{"formula": "As1 Sb1 Y2", "sg": "P6_3/mmc", "xc": "vdW-DF-cx", "electronic DOS in a window of about ±0.2 eV centered on the Fermi energy [states/eV per atom]": 0.181}
{"formula": "Os1 V8", "sg": "I4/mmm", "case": "189Os Mössbauer spectrum", "xc": "r2SCAN", "osmium isomer shift δ_IS (rel. to Ir-189 source) [mm/s]": -1.63}
{"formula": "P41212 Ti5Si4(100) on F-43m BAs(111)B, fit 3", "xc": "r²SCAN+rVV10", "d_min (film–substrate) [angstrom]": 2.06, "interface dipole [eV]": -0.947}
{"formula": "thulium monotelluride (TmTe)", "sg": "Fm-3m", "xc": "r²SCAN+rVV10", "incompressibility [GPa]": 76, "observed": "bulk modulus = 46 GPa"}
{"formula": "Sb3 Sn1 Te6", "sg": "Cm", "xc": "r²SCAN+rVV10", "average QTAIM atomic volume of Sn [Å³]": 23.9, "average QTAIM atomic volume of Sb [Å³]": 25.5, "average QTAIM atomic volume of Te [Å³]": 37.4}
{"formula": "diamond cubic silicon", "sg": "Fd-3m", "case": "pair made of a substitutional Se atom and a substitutional Te atom", "xc": "r2SCAN", "E(+2/+1) - E_VBM [eV]": 0.43, "E(+1/0) - E_VBM [eV]": 0.70}
{"formula": "Sc4PdZn2In", "sg": "R-3m", "xc": "r2SCAN", "G [GPa]": 41.6, "modulus of elasticity [GPa]": 108, "Poisson's coefficient ν": 0.29, "density ρ [g/cm^3]": 5.72, "bulk modulus [GPa]": 87.3, "universal anisotropic index": 1.0}
{"formula": "Ca1 Cl1 N1 Sr1", "sg": "P-6m2", "xc": "r2SCAN", "softest optical mode frequency at q = 0 (negative if unstable) [1/cm]": 50.69, "average high-frequency dielectric constant": 4.292, "long-wavelength refractive index n_∞ averaged over polarisation directions": 2.072, "n_e − n_o": -0.095}
{"formula": "wurtzite-derived Zn3MoN4(001) surface", "case": "top layer N, then Zn3Mo, from the bulk band edges", "xc": "HSE06", "surface ionization energy [eV]": 7.75}
{"formula": "B1 F1 S1", "sg": "Pnnm", "xc": "HSE06+D3", "E_f [eV per atom]": -1.56}
{"formula": "Mg1 O2 Zn1", "sg": "C2/m", "case": "+1.5% biaxial strain in the (001) plane", "xc": "r2SCAN", "average electron effective mass [m₀]": 0.29}
{"formula": "C6H20CuN10", "sg": "P-1", "xc": "r²SCAN+rVV10", "Cu-site V_zz [×10²¹ V/m²]": -6.55, "EFG asymmetry parameter η at the Cu site": 0.17, "absolute value of the nuclear quadrupole coupling constant of copper [MHz]": 34.9, "highest nuclear quadrupole resonance frequency of copper [MHz]": 17.5}